Computed values

ScPt$_{2}$In$_{2}$ (space group P$\bar{3}$m1, #164) was studied in r2SCAN, harmonic, where its frequency of the lowest-lying optic mode at the Brillouin-zone centre (r²SCAN, imaginary taken as negative) equals 81 cm^-1, its r2SCAN frequency of the highest-lying Γ phonon before the LO-TO correction equals 226 cm^-1, its softest cell-doubling zone-boundary phonon in r2SCAN (imaginary frequencies given as negative) equals 47 cm^-1, its r2SCAN imaginary soft-mode frequency (most negative value, 0 if none) equals 0 cm^-1, its maximum phonon frequency (r2SCAN) equals 259 cm^-1 and its r²SCAN mean phonon frequency equals 128 cm^-1.